Task: estimate the PET-MAD-S 1.6 (machine-learned potential) result for cubic H3 Hg1 Na1 (#221).
Answer: conventional cell volume (Z = 1) 61.85 Å³ and volume per atom 12.37 Å³

Q: What does r²SCAN give for rhombohedral La2 Mn2 Zn15 (#166)?
A: The conventional cell volume (hexagonal axes, Z = 3) is 935.9 Å³ and the volume per atom is 16.42 Å³.

Q: What does vdW-DF3-opt2 give for body-centered cubic Na?
A: The conventional cell volume is 71.54 Å³ and the number of atoms in the cell is 2.

Q: What does GGA-PBEsol give for SrSc2O4 (Cmcm)?
A: The conventional cell volume is 346.8 Å³ and the number of formula units Z is 4.

Task: estimate the r²SCAN result for rhombohedral O3 Os1 Tl1 (#148).
Answer: conventional cell volume (hexagonal axes, Z = 6) 531.3 Å³

Q: What does SOGGA give for tetragonal Al1 Zn1 Zr2 (#123)?
A: The conventional cell volume is 72.58 Å³ and the number of atoms in the cell is 4.

Task: estimate the r²SCAN result for zeta-V2O5 (C2/m).
Answer: conventional cell volume 523.3 Å³ and number of atoms in the cell 42

Q: What does LDA give for orthorhombic As2 Bi1 O8 Sc1 (#30)?
A: The conventional cell volume is 277.2 Å³ and the number of formula units Z is 2.

Q: What does LDA give for monoclinic Al1 In2 P1 Sb2 (#8)?
A: The conventional cell volume (12 atoms) is 344.3 Å³.

Q: What does PET-OMAD-S (machine-learned potential) give for tetragonal Br2 P1 Sb1 Sr4 (#119)?
A: The conventional cell volume (Z = 2) is 522.4 Å³.

Task: estimate the PET-MAD-S 1.6 (machine-learned potential) result for CaAgZn2 (R3m).
Answer: conventional cell volume (hexagonal axes, 12 atoms) 253.3 Å³ and volume per atom 21.11 Å³

Task: estimate the r2SCAN+rVV10 result for CaY2S4 (Pnma).
Answer: conventional cell volume 657.2 Å³, number of formula units Z 4 and volume per atom 23.47 Å³

Q: What does LDA give for monoclinic Cl1 P1 Se1 (#11)?
A: The conventional cell volume (Z = 2) is 128.3 Å³.

Task: estimate the r²SCAN result for monoclinic Ag1 Al2 As5 Si2 (#5).
Answer: conventional cell volume 448.4 Å³, number of atoms in the cell 20 and volume per atom 22.42 Å³

Task: estimate the GGA-PBEsol result for tetragonal Cl4 I2 K2 Se1 (#139).
Answer: conventional cell volume (Z = 2) 555.5 Å³ and volume per atom 30.86 Å³

Task: estimate the PBE+D3(BJ) result for trigonal S7 Se1 W4 (#156).
Answer: conventional cell volume 212.6 Å³ and number of formula units Z 1

Q: What does PBEsol+D3 give for orthorhombic Cd1 K1 Rb1 Sn1 (#38)?
A: The conventional cell volume is 595.2 Å³ and the number of atoms in the cell is 16.

Task: estimate the r²SCAN result for orthorhombic Ga3 In2 N4 Sb1 (#44).
Answer: conventional cell volume 339.5 Å³, number of atoms in the cell 20 and volume per atom 16.97 Å³

Q: What does LDA give for 2H-WS2 (P63/mmc)?
A: The conventional cell volume is 101.4 Å³, the number of formula units Z is 2 and the volume per atom is 16.90 Å³.

Q: What does HSE06 give for triclinic Br1 Cl3 Cr1 Cu1 (#1) (remark: not the ground state)?
A: The conventional cell volume is 175.1 Å³ and the number of atoms in the cell is 6.

Q: What does HSE06 give for Ni2CuGa4 (I4/mmm)?
A: The conventional cell volume is 191.9 Å³ and the number of atoms in the cell is 14.

Task: estimate the r²SCAN result for rhombohedral Ga1 Sc4 Zn3 (#166).
Answer: conventional cell volume (hexagonal axes) 443.8 Å³ and number of formula units Z 3

Task: estimate the r²SCAN result for hexagonal B4 Ga1 Ta3 (#187).
Answer: conventional cell volume (Z = 2) 177.9 Å³

Task: estimate the GGA-PBEsol result for cubic As1 K2 O6 Ta1 (#225).
Answer: conventional cell volume 457.4 Å³ and number of atoms in the cell 40

Task: estimate the r2SCAN+D4 result for monoclinic Au1 Pt1 Se4 (#10).
Answer: conventional cell volume (6 atoms) 130.0 Å³

Task: estimate the r2SCANh result for Hf5Zr15O37S (P1).
Answer: conventional cell volume (Z = 1) 698.9 Å³ and volume per atom 12.05 Å³

Q: What does SevenNet-0 (machine-learned potential) give for tetragonal Eu1 Ge2 Ni2 (#139)?
A: The conventional cell volume is 172.0 Å³ and the number of formula units Z is 2.

Q: What does PBE+D3 give for CdZn2O3 (Cm)?
A: The conventional cell volume is 326.0 Å³ and the number of atoms in the cell is 24.

Q: What does MACE-MPA-0 (machine-learned potential) give for monoclinic Co1 Fe5 Ge1 Mn1 (#6)?
A: The conventional cell volume is 189.5 Å³ and the number of atoms in the cell is 16.

Task: estimate the GGA-PBE result for monoclinic C5 Hf1 Si4 (#8).
Answer: conventional cell volume (Z = 2) 230.1 Å³

Task: estimate the r2SCAN+rVV10 result for trigonal Ac2 O2 Se1 (#164).
Answer: conventional cell volume (5 atoms) 114.4 Å³

Q: What does HSE06 give for orthorhombic Nb1 W1 (#65)?
A: The conventional cell volume is 66.41 Å³ and the number of atoms in the cell is 4.